DFT results

Formula	Symmetry	Theory	Result
Au5Ga	R32	PET-OMat-S (machine-learned potential)	volume of the conventional unit cell (hexagonal axes, 18 atoms) 320.3 Å³
Hf3CP2	Immm	optB86b-vdW	volume of the conventional unit cell 191.9 Å³; number of atoms in the cell 12
trigonal C2SiTi	P3m1	PET-OMat-S+D3(BJ) (machine-learned potential)	volume of the conventional unit cell (Z = 3) 138.8 Å³
rhombohedral Cl2Eu9O8	R-3m	DFT-PBE	volume of the conventional unit cell (hexagonal axes, 57 atoms) 1055 Å³
Y2AsTe	R-3m	PET-MAD-S 1.6 (machine-learned potential)	volume of the conventional unit cell (hexagonal axes, 12 atoms) 325.5 Å³
Sr3MnSn2O9	P-3m1	r²SCAN+U	volume of the conventional unit cell 188.1 Å³; number of atoms in the cell 15; volume per atom 12.54 Å³
cubic AlNi	P213	DFT-PBE	volume of the conventional unit cell (8 atoms) 99.15 Å³; volume per atom 12.39 Å³
monoclinic In4N2PSb	Cm	DFT-r2SCAN	volume of the conventional unit cell 355.3 Å³; number of formula units Z 2
MnRuZn4	P4/mmm	DFT-PBEsol	volume of the conventional unit cell (Z = 1) 79.24 Å³
LaIrZnAl	R3m	DFT-r2SCAN	volume of the conventional unit cell (hexagonal axes, Z = 3) 254.3 Å³; volume per atom 21.19 Å³
tetragonal CGaRuY2	P4/mmm	DFT-r2SCAN	volume of the conventional unit cell (Z = 1) 94.75 Å³; volume per atom 18.95 Å³
monoclinic B4Ir2LuRu	P21/m	DFT-PBEsol	volume of the conventional unit cell (16 atoms) 172.0 Å³